Computed values

Crystal  Space group  System  Functional  Result
FeCo₇  Fm3̄m  temperature: 300  self-consistent phonons (a learned potential corrected by r²SCAN, on DFT's structure as the potential relaxed it when warm)  vibrational entropy at 300 K by SCPH in a potential corrected to r2SCAN 220.0 J/(mol K); temperature from which it is stable by SCPH in a potential corrected to r2SCAN 0.0 K; anharmonicity σ, without zero-point motion, at 300 K by SCPH in a potential corrected to r2SCAN 0.15
A15 Ta₃Au  -  temperature: 300  self-consistent phonons (a learned potential corrected by r²SCAN, on DFT's structure as the potential relaxed it when warm)  vibrational entropy at 300 K by SCPH in a potential corrected to r2SCAN 167.6 J/(mol K); temperature from which it is stable by SCPH in a potential corrected to r2SCAN 0.0 K; anharmonicity σ, without zero-point motion, at 300 K by SCPH in a potential corrected to r2SCAN 0.18
GeOsSe  Pmn2₁  temperature: 300  self-consistent phonons (a learned potential corrected by r²SCAN+rVV10, on DFT's structure as the potential relaxed it when warm)  vibrational entropy at 300 K by SCPH in a potential corrected to r2SCAN 89.1 J/(mol K); temperature from which it is stable by SCPH in a potential corrected to r2SCAN 0.0 K; anharmonicity σ, without zero-point motion, at 300 K by SCPH in a potential corrected to r2SCAN 0.15
D019 La₃Al  -  temperature: 300  self-consistent phonons (a learned potential corrected by r²SCAN, on DFT's structure as the potential relaxed it when warm)  vibrational entropy at 300 K by SCPH in a potential corrected to r2SCAN 187.6 J/(mol K); temperature from which it is stable by SCPH in a potential corrected to r2SCAN 0.0 K; anharmonicity σ, without zero-point motion, at 300 K by SCPH in a potential corrected to r2SCAN 0.25
Pt2In3  P3m1  temperature: 300  self-consistent phonons (a learned potential corrected by r²SCAN, on DFT's structure as the potential relaxed it when warm)  vibrational entropy at 300 K by SCPH in a potential corrected to r2SCAN 220.5 J/(mol K); temperature from which it is stable by SCPH in a potential corrected to r2SCAN 0.0 K; anharmonicity σ, without zero-point motion, at 300 K by SCPH in a potential corrected to r2SCAN 0.29
Cd3Se2S  Cc  -  self-consistent phonons (a learned potential corrected by r²SCAN+rVV10, on DFT's structure as the potential relaxed it when warm)  vibrational entropy at 300 K by SCPH in a potential corrected to r2SCAN 244.2 J/(mol K); vibrational free energy at 300 K by SCPH in a potential corrected to r2SCAN -45.6 meV per atom; volume at 300 K by SCPH in a potential corrected to r2SCAN 27.32 Å³ per atom; anharmonicity σ at 300 K by SCPH in a potential corrected to r2SCAN+rVV10 0.273
ZrTi₂Ga₄  I4/mmm  temperature: 300  self-consistent phonons (a learned potential corrected by r²SCAN, on DFT's structure as the potential relaxed it when warm)  vibrational entropy at 300 K by SCPH in a potential corrected to r2SCAN 220.5 J/(mol K); temperature from which it is stable by SCPH in a potential corrected to r2SCAN 0.0 K; anharmonicity σ, without zero-point motion, at 300 K by SCPH in a potential corrected to r2SCAN 0.17
CsCl-type YAu  -  temperature: 300  self-consistent phonons (a learned potential corrected by r²SCAN, on DFT's structure as the potential relaxed it when warm)  vibrational entropy at 300 K by SCPH in a potential corrected to r2SCAN 98.0 J/(mol K); temperature from which it is stable by SCPH in a potential corrected to r2SCAN 0.0 K; anharmonicity σ, without zero-point motion, at 300 K by SCPH in a potential corrected to r2SCAN 0.32
Zr₂Au  I4/mmm  temperature: 300  self-consistent phonons (a learned potential corrected by r²SCAN, on DFT's structure as the potential relaxed it when warm)  vibrational entropy at 300 K by SCPH in a potential corrected to r2SCAN 125.1 J/(mol K); anharmonicity σ, without zero-point motion, at 300 K by SCPH in a potential corrected to r2SCAN 0.28
Y₅Ti₃N₈  R3̄m  temperature: 300  self-consistent phonons (a learned potential corrected by r²SCAN, on DFT's structure as the potential relaxed it when warm)  vibrational entropy at 300 K by SCPH in a potential corrected to r2SCAN 309 J/(mol K); temperature from which it is stable by SCPH in a potential corrected to r2SCAN 0.0 K; anharmonicity σ, without zero-point motion, at 300 K by SCPH in a potential corrected to r2SCAN 0.21
Tl₂ScInS₄  P3̄m1  temperature: 300  self-consistent phonons (a learned potential corrected by r²SCAN+rVV10, on DFT's structure as the potential relaxed it when warm)  vibrational entropy at 300 K by SCPH in a potential corrected to r2SCAN 303.2 J/(mol K); temperature from which it is stable by SCPH in a potential corrected to r2SCAN 0.0 K; anharmonicity σ, without zero-point motion, at 300 K by SCPH in a potential corrected to r2SCAN 0.26
ZrCu2Si2  I4/mmm  temperature: 300  self-consistent phonons (a learned potential corrected by r²SCAN, on DFT's structure as the potential relaxed it when warm)  vibrational entropy at 300 K by SCPH in a potential corrected to r2SCAN 133.5 J/(mol K); temperature from which it is stable by SCPH in a potential corrected to r2SCAN 0.0 K; anharmonicity σ, without zero-point motion, at 300 K by SCPH in a potential corrected to r2SCAN 0.18
KNbS₂  P6₃/mmc  temperature: 300  self-consistent phonons (a learned potential corrected by r²SCAN, on DFT's structure as the potential relaxed it when warm)  vibrational entropy at 300 K by SCPH in a potential corrected to r2SCAN 104.8 J/(mol K); temperature from which it is stable by SCPH in a potential corrected to r2SCAN 0.0 K; anharmonicity σ, without zero-point motion, at 300 K by SCPH in a potential corrected to r2SCAN 0.16
Ag₂Mg₇Cd₄I₁₈Br₆  P312  temperature: 300  self-consistent phonons (a learned potential corrected by r²SCAN+rVV10, on DFT's structure as the potential relaxed it when warm)  vibrational entropy at 300 K by SCPH in a potential corrected to r2SCAN 1717 J/(mol K); temperature from which it is stable by SCPH in a potential corrected to r2SCAN 0.0 K; anharmonicity σ, without zero-point motion, at 300 K by SCPH in a potential corrected to r2SCAN 0.35